RuAl(110)/anti-rutile-structured Ti2N(111)
functional: r2SCAN+rVV10
remark: this method failed its lab check
work of separation: 3.62 J/m²
work of adhesion (at most twice the metal's surface energy): 3.62 J/m²
contact angle: 70 degrees

O2F (space group Cm)
functional: HSE06
theoretical band gap: 3.7 eV

LiCaNiF6 (space group P-31c)
functional: r2SCAN+U
elastic constant (C11): 111 GPa
elastic constant (C12): 48.9 GPa
elastic constant (C13): 54.8 GPa
elastic constant (C33): 99.6 GPa
elastic constant (C44): 48.3 GPa
elastic constant (C15): 16.1 GPa

Cu10Ag4PtNi (space group Pm), +1.5% uniaxial strain parallel to [001]
functional: r²SCAN
volume: 13 Å³ per atom

NaPb3 (space group Pm-3m)
functional: r²SCAN
shear modulus: 8.7 GPa
Young's modulus: 24.1 GPa
Poisson ratio: 0.39
density: 9.13 g/cm³
hydrostatic bulk modulus: 37.2 GPa
universal anisotropy index: 1.0

InBiTe (space group Pnma)
functional: r2SCAN+rVV10
theoretical least direct gap: 0.86 eV

F-43m InP(110) on I-42d CdSnP2(110)
functional: r2SCAN+rVV10 with HSE06 band edges
remark: not checked against measurements
valence offset (film less substrate): -0.04 eV
conduction offset (film less substrate): 0.15 eV

SnPd8Ge2 (space group C2/m)
functional: r²SCAN
field gradient Vzz (Sn): -10.6 ×10²¹ V/m²
field gradient's asymmetry (Sn): 0.43
field gradient Vzz (Ge): -3.29 ×10²¹ V/m²
field gradient's asymmetry (Ge): 0.93
quadrupole coupling size (Ge): 15.6 MHz
highest NQR line (Ge): 2.41 MHz